HSEsol run on ordered Mg0.5Hg0.5O (space group R-3m), at 16 GPa finished: calculated band gap = 2.65 eV
r²SCAN run on Si2Sn2Sr3 (space group Immm) finished: calculated band gap = 0.00 eV